Within r²SCAN, Cu2Au5Si [Cmcm] is found to have a Bader partial charge averaged over Cu sites of 0.25 e, a Bader partial charge averaged over Au sites of -0.23 e and a Bader partial charge averaged over Si sites of 0.67 e. Within r2SCAN+U, Y₂MnHfO₆ [No. 14] is found to have a Vzz(Hf) of -9.65 ×10²¹ V/m², an EFG asymmetry parameter η at the Hf site of 0.77, a modulus of the hafnium nuclear quadrupole coupling e²Qq/h of 786 MHz and a Hf NQR frequency ν_NQR (highest line) of 158 MHz.